Tc3N2 in R-3m, (0001) surface by r²SCAN → γ_surf 1.78 J m-2
orthorhombic PbCsBr3 (100) surface, top layer Br, then Cs by r2SCAN+rVV10 → γ_surf 0.24 J m-2
Pd2PtBi2 in R-3m by r²SCAN → D(EF) 0.42 per eV per atom
trigonal Ge2As2Se5 in P-3m1 by HSE06+SOC → intrinsic c-axis thermopower at 600 K 260 μV/K, intrinsic c-axis thermopower at 900 K 221 μV/K
orthorhombic Pd6Sc5Ca in Cmmm by r²SCAN → spectral extent of optical hyperbolicity 0.00 eV, mean interband ε″ (800–2500 nm) 17
La2NbAsO8 in I-4m2 by HSE06 → maximum zone-centre phonon frequency ω_max of the modelled cell 900.6 cm⁻¹, LaNbO4–LaAsO4 mixing energy (I41/amd endmembers as reference) 0.433 meV atom⁻¹
Sc2CoGeSi in C2/m by r²SCAN → bulk modulus B 116 GPa
monoclinic Ga3V2Ti4 in C2/m by r²SCAN → EFG Vzz (V) 0.91 ×10²¹ V/m², EFG asymmetry (V) 0.92, absolute value of eQV_zz/h at the vanadium nucleus 1.14 MHz, highest nuclear quadrupole resonance frequency of vanadium 0.222 MHz
LaSrZn2Sn2 in P-3m1 by HSE06 → theoretical energy band gap 0.00 eV
tetragonal Ru2EuAs2 in I4/mmm, Eu-151 Mossbauer data by r²SCAN → Eu isomer shift δ (vs. EuF3) -10.2 mm/s, eQV_zz(Eu) -12.03 mm/s, EFG Vzz (Eu) -9.57 ×10²¹ V/m², EFG asymmetry (Eu) 0.00
orthorhombic In9Au4Ca11 in Cmmm by r²SCAN → plasma energy ħω_p 3.52 eV, RMS Fermi velocity 5.33 ×10⁵ m/s, λ × ρ0 24.1 ×10⁻¹⁶ Ω m², plasma frequency along the direction where it is lowest 1.99 eV, ωp,max 5.17 eV, ρ0λ along the best axis 12.7 ×10⁻¹⁶ Ω m²
BaIn2BiSb in P-3m1, (0001) surface by r2SCAN+rVV10 → γ_surf 0.68 J m-2
Ni3PtSi4 in P21/m, Ni and Pt on each other's sites, charge: 0 by r²SCAN → formation energy of a close antisite pair 0.08 eV
tetragonal CoNb4Ge in P4/mcc by r²SCAN → spread of the SC gap Δ(k) over the FS (r2SCAN, incl. any SOC correction) 37 %, clean-limit London penetration depth (r2SCAN, with any spin-orbit correction) 111 nm, intrinsic coherence length ξ0 (r²SCAN, SOC-corrected where applicable) 46 nm, electron–phonon coupling constant times mean square phonon energy (r2SCAN, including any spin–orbit correction) 244 meV², ω_log (r2SCAN, with any SOC correction) 17.9 meV, thermodynamic critical magnetic field at 0 K 50 mT
monoclinic Ag(C4H4N2)(NO2) in C2/c by r2SCAN+rVV10 → root-mean-square displacement of silver atoms along a at 298 K 0.169 Å, rms displacement u_rms of Ag along [010] at T = 298 K 0.164 Å, rms vibrational amplitude of silver in the c direction at 298 K 0.203 Å, root-mean-square displacement of carbon atoms along a at 298 K 0.164 Å, rms displacement u_rms of C along [010] at T = 298 K 0.150 Å, rms vibrational amplitude of carbon in the c direction at 298 K 0.170 Å
tetragonal GaRu2As in P4/mmm by r²SCAN → ratio of absorption cross-section to particle volume for a small sphere suspended in water at wavelengths of 400 to 700 nm 9.5 μm²/μm³, ratio of absorption cross-section to particle volume for a small sphere suspended in water at wavelengths of 700 to 1350 nm 7.6 μm²/μm³
tetragonal Sn4Ga4Sr in P42/nmc by r²SCAN → average QTAIM charge of Sr 1.42 e, average QTAIM charge of Ga -0.25 e, average QTAIM charge of Sn -0.11 e
cubic Al2ZnSe4 in Fd-3m by r2SCAN+rVV10 → shear modulus μ 39 GPa, Young's modulus of elasticity 101 GPa
triclinic C20H26O16Zn2 in P-1, conduction-band electrons by r2SCAN+SOC → S at carrier concentration 1e+18 cm⁻³ and T = 300 K -656 μV/K, S at carrier concentration 1e+19 cm⁻³ and T = 300 K -458 μV/K, S at carrier concentration 1e+20 cm⁻³ and T = 300 K -262 μV/K, S at carrier concentration 1e+21 cm⁻³ and T = 300 K -69 μV/K
monoclinic HfO2, pair made of a magnesium dopant on a hafnium site and a magnesium dopant on a hafnium site by HSE06 (remark: Mg_Hf–Mg_Hf(-4) may not be converged) → pair binding energy (EF at midgap, isolated defects minus complex) -0.71 eV, pair binding energy (EF at the CBM, isolated defects minus complex) -0.71 eV
BaRuF6 in R-3m by r²SCAN → absolute value of eQV_zz/h at the ruthenium nucleus 275 MHz, highest nuclear quadrupole resonance frequency of ruthenium 79.3 MHz, EFG Vzz (F) 13.5 ×10²¹ V/m², EFG asymmetry (F) 0.12
orthorhombic Hf3Sc2Ge4 (001) surface in Pnma by r²SCAN → WF 3.89 eV
orthorhombic ZnCoZr in Cmcm, +1.6% uniaxial strain along [001] by r²SCAN → average volume per atom 15.3 Å³/atom
orthorhombic CuGe2SiAs4 in Fmm2 by r²SCAN → As 4s orbital occupancy per atom 1.6, barycentre of the filled part of the As 4s band referenced to the Fermi energy -12.18 eV, As 4p orbital occupancy per atom 3.6, barycentre of the filled part of the As 4p band referenced to the Fermi energy -4.55 eV